{"compound": "rhombohedral FFe2N", "space_group": "R-3m, #166", "method": "GGA-PBEsol", "cell volume V (hexagonal axes, Z = 3) [Å³]": 123.3}
{"compound": "α-LiFeO2-type lithium indium oxide", "method": "HSE", "cell volume V (16 atoms) [Å³]": 174.9}
{"compound": "monoclinic Cd2Co6InSc3", "space_group": "C2/m, #12", "method": "r²SCAN", "cell volume V [Å³]": 367.1, "number of formula units Z": 2}
{"compound": "monoclinic Al2AsBiTe4", "space_group": "P2/m, #10", "method": "GGA-PBEsol", "cell volume V [Å³]": 211.9, "number of atoms in the cell": 8}
{"compound": "ScPdAgGa", "space_group": "F-43m", "method": "r²SCAN", "cell volume V (Z = 4) [Å³]": 267.0}
{"compound": "rhombohedral sodium hexafluoroarsenate (NaAsF6)", "space_group": "R-3, #148", "method": "r²SCAN", "cell volume V (hexagonal axes) [Å³]": 314.9, "number of atoms in the cell": 24}
{"compound": "MnCl2", "space_group": "P-3m1", "method": "rVV10", "remark": "not the ground state", "cell volume V [Å³]": 68.25, "number of formula units Z": 1, "volume per atom [Å³]": 22.75}
{"compound": "Na2Bi4O7", "space_group": "C2/c", "method": "r²SCAN", "cell volume V (52 atoms) [Å³]": 999.4}
{"compound": "La3H2FCl6", "space_group": "Cm", "method": "vdW-DF2", "cell volume V [Å³]": 589.9, "number of formula units Z": 2}
{"compound": "monoclinic titanium trisulfide (TiS3)", "space_group": "P21/m, #11", "method": "vdW-DF-cx", "cell volume V [Å³]": 144.2, "number of formula units Z": 2, "volume per atom [Å³]": 18.03}
{"compound": "cubic Lu2S7Zr2", "space_group": "Fd-3m, #227", "method": "SevenNet-0 (machine-learned potential)", "cell volume V (Z = 8) [Å³]": 2004, "volume per atom [Å³]": 22.78}
{"compound": "SiAsS", "space_group": "P-1", "method": "r2SCAN+rVV10", "cell volume V [Å³]": 139.4, "number of formula units Z": 2, "volume per atom [Å³]": 23.24}
{"compound": "monoclinic Br4HgPb2", "space_group": "C2/m, #12", "method": "GGA-PBEsol", "cell volume V [Å³]": 513.1, "number of atoms in the cell": 14}
{"compound": "B1 gallium phosphide", "method": "r2SCAN+rVV10", "cell volume V (Z = 4) [Å³]": 133.0}
{"compound": "orthorhombic Ga4IrRhSc2", "space_group": "Amm2, #38", "method": "r²SCAN", "cell volume V [Å³]": 265.6, "number of atoms in the cell": 16, "volume per atom [Å³]": 16.60}
{"compound": "BaPt2GaGe", "space_group": "I4mm", "method": "r²SCAN", "cell volume V (10 atoms) [Å³]": 220.9}
{"compound": "FrNa2AsO4", "space_group": "I-42m", "method": "LDA", "cell volume V [Å³]": 262.1, "number of atoms in the cell": 16}
{"compound": "monoclinic Au2La6NS", "space_group": "P21/c, #14", "method": "r2SCAN+rVV10", "cell volume V [Å³]": 554.2, "number of atoms in the cell": 20}
{"compound": "tetragonal Ge3Sn", "space_group": "P-4m2, #115", "method": "r²SCAN", "cell volume V (4 atoms) [Å³]": 103.1, "volume per atom [Å³]": 25.78}
{"compound": "MgMn4S4Te", "space_group": "I-4m2", "method": "r²SCAN", "cell volume V [Å³]": 483.5, "number of formula units Z": 2}
{"compound": "cubic AlPdSn", "space_group": "F-43m, #216", "method": "HSE03", "cell volume V (12 atoms) [Å³]": 234.1}
{"compound": "trigonal CN2Ta2W", "space_group": "P3m1, #156", "method": "GGA-PBE", "cell volume V (Z = 1) [Å³]": 65.12}
{"compound": "TiNbCr2C2", "space_group": "P4mm", "method": "SevenNet-0 (machine-learned potential)", "cell volume V (6 atoms) [Å³]": 66.07}
{"compound": "HgP2", "space_group": "P63/mmc", "method": "r2SCAN+rVV10", "cell volume V [Å³]": 135.0, "number of formula units Z": 2, "volume per atom [Å³]": 22.50}